We ran DFT-HSE06 on BN in F-43m (-3% uniaxial strain along [110], other dimensions held) and found that its calculated band-gap energy is 5.6 eV. Measurements on unstrained BN (cubic, F-43m) find a band gap of 6.1 eV (single crystal, indirect, absorption onset, reflectance and transmittance).
We ran PBEsol0 on ScInYN3 in P3m1 and found that its calculated minimum vertical band gap is 3.854 eV.